Computed values

- Cu2CdSnTe2Se2 (Fmm2), at 300 K: r2SCAN+rVV10 lattice thermal conductivity 3.9 W/(m K), isotopically pure lattice thermal conductivity 4.0 W/(m K), lattice thermal conductivity in 100 nm grains 2.0 W/(m K), lattice thermal diffusivity 2.6 mm²/s, isochoric heat capacity 1.49 MJ/(m³ K), heat capacity weighted anharmonic linewidth percent of frequency 3.2
- ordered HgGe₀.₅Si₀.₅As₂ (#82), absolute temperature 300 K: r2SCAN+rVV10 lattice thermal conductivity (a) 1.1 W/(m K), lattice thermal conductivity (b) 1.1 W/(m K), lattice thermal conductivity (c) 0.95 W/(m K)
- SnHfSe₄ (#12), absolute temperature 300 K: r2SCAN+rVV10 lattice thermal conductivity (a) 1.0 W/(m K), lattice thermal conductivity (b) 4.9 W/(m K), lattice thermal conductivity (c) 2.8 W/(m K)
- Tl2MnGeTe4 (I-42m), at 300 K: r2SCAN+rVV10 lattice thermal conductivity (a) 0.24 W/(m K), lattice thermal conductivity (b) 0.24 W/(m K), lattice thermal conductivity (c) 0.63 W/(m K)
- GaMnCu₂Se₄ (#82), absolute temperature 300 K: r²SCAN (remark: metallic, and in good metals electrons carry most of the heat; the lattice part leaves out scattering by electrons, so may be too high) lattice thermal conductivity 7.8 W/(m K), isotopically pure lattice thermal conductivity 7.9 W/(m K), lattice thermal conductivity in 100 nm grains 3.6 W/(m K), lattice thermal diffusivity 4.4 mm²/s, isochoric heat capacity 1.78 MJ/(m³ K), heat capacity weighted anharmonic linewidth percent of frequency 1.5
- calcium indium oxide (CaIn₂O₄) (#62), absolute temperature 300 K: r²SCAN lattice thermal conductivity 3.4 W/(m K), isotopically pure lattice thermal conductivity 3.4 W/(m K), lattice thermal conductivity in 100 nm grains 2.7 W/(m K), lattice thermal diffusivity 1.3 mm²/s, isochoric heat capacity 2.69 MJ/(m³ K), heat capacity weighted anharmonic linewidth percent of frequency 3.4
- ytterbium dichloride (YbCl₂) (#61), absolute temperature 300 K: r²SCAN lattice thermal conductivity 1.4 W/(m K), isotopically pure lattice thermal conductivity 1.4 W/(m K), lattice thermal conductivity in 100 nm grains 1.1 W/(m K), lattice thermal diffusivity 0.88 mm²/s, isochoric heat capacity 1.60 MJ/(m³ K), heat capacity weighted anharmonic linewidth percent of frequency 4.0
- ordered Cs₀.₅Rb₀.₅CaBi (#99), absolute temperature 300 K: r2SCAN+rVV10 lattice thermal conductivity (a) 1.7 W/(m K), lattice thermal conductivity (b) 1.7 W/(m K), lattice thermal conductivity (c) 0.69 W/(m K)
- Ga₂AuAgO₄ (#187), absolute temperature 300 K: r²SCAN lattice thermal conductivity (a) 20 W/(m K), lattice thermal conductivity (b) 20 W/(m K), lattice thermal conductivity (c) 19 W/(m K)
- MoAl₂Sr₃O₉ (#164), absolute temperature 600 K: r²SCAN lattice thermal conductivity (a) 4.5 W/(m K), lattice thermal conductivity (b) 4.5 W/(m K), lattice thermal conductivity (c) 4.5 W/(m K)
- BaSr4Au2O8 (I4/mmm), at 600 K: r²SCAN lattice thermal conductivity 2.2 W/(m K), isotopically pure lattice thermal conductivity 2.2 W/(m K), lattice thermal conductivity in 100 nm grains 1.9 W/(m K), lattice thermal diffusivity 0.85 mm²/s, isochoric heat capacity 2.54 MJ/(m³ K), heat capacity weighted anharmonic linewidth percent of frequency 6.2
- MgMnIn4Se8 (R3m), at 600 K: r2SCAN+rVV10 lattice thermal conductivity (a) 1.5 W/(m K), lattice thermal conductivity (b) 1.5 W/(m K), lattice thermal conductivity (c) 1.5 W/(m K)
- aluminium sulphide (Al₂S₃) (#167), absolute temperature 600 K: r²SCAN lattice thermal conductivity (a) 4.7 W/(m K), lattice thermal conductivity (b) 4.7 W/(m K), lattice thermal conductivity (c) 6.2 W/(m K)
- Fe₁₂O₁₃ (#1), absolute temperature 300 K: r2SCAN+U lattice thermal conductivity (a) 4.5 W/(m K), lattice thermal conductivity (b) 4.4 W/(m K), lattice thermal conductivity (c) 4.0 W/(m K)
- Sn₃P₄O₁₄ (#14), absolute temperature 600 K: r²SCAN lattice thermal conductivity 0.94 W/(m K), isotopically pure lattice thermal conductivity 0.94 W/(m K), lattice thermal conductivity in 100 nm grains 0.87 W/(m K), lattice thermal diffusivity 0.38 mm²/s, isochoric heat capacity 2.47 MJ/(m³ K), heat capacity weighted anharmonic linewidth percent of frequency 5.9
- BaB₂Se₄ (#9), absolute temperature 600 K: r2SCAN+rVV10 lattice thermal conductivity (a) 0.45 W/(m K), lattice thermal conductivity (b) 0.38 W/(m K), lattice thermal conductivity (c) 0.82 W/(m K)